formula; symmetry; system; method; result
SrIn2P2; P63/mmc; -; HSE06 + SOC; "σa/τ (undoped, 600 K) 6.8e-05 ×10¹⁸ per Ω m s; σa/τ (undoped, 900 K) 0.0045 ×10¹⁸ per Ω m s; c-axis electrical conductivity per relaxation time σ/τ of the undoped material at 600 K 0.00015 ×10¹⁸ per Ω m s; c-axis electrical conductivity per relaxation time σ/τ of the undoped material at 900 K 0.0090 ×10¹⁸ per Ω m s"
cadmium cyanamide; I-42d; -; PET-OMat-S (machine-learned potential); "GH 7.90 GPa; Young's modulus (Voigt–Reuss–Hill average) 22.44 GPa; single-crystal elastic constant C11 44.36 GPa; single-crystal elastic constant C12 37.57 GPa; single-crystal elastic constant C13 55.62 GPa; single-crystal elastic constant C33 125.8 GPa"
Rb2Li2US4; C2/m; -; r2SCAN+rVV10; V/N 24.3 Å³/atom
Li2Cu2TeO6; C2/m; (001) surface, ending in half a plane of Li over 2 O, pattern: 1 of 2 that end so, from the bulk band edges; HSE; E_vac − E_VBM 5.59 eV
SrPdCl6; R-3m; -; r2SCAN+rVV10; "distance to the convex hull 64 meV/atom; cohesive energy 3.21 eV/atom; volumetric mass density 3.42 g/cm3"
YNbPt2Sn2; Pmn21; -; HSE06 + SOC; "Seebeck coefficient S of the undoped material at 600 K -87 μV/K; Seebeck coefficient S of the undoped material at 900 K -84 μV/K"
La2MgRhO6; P21/c; (001) surface, ending in 2 O over MgRh; r²SCAN; workfunction 4.96 eV
LaAlO3(01-12) [R-3c] covered by In(110) [I4/mmm]; -; -; r2SCAN+rVV10; d_min (film–substrate) 2.18 Å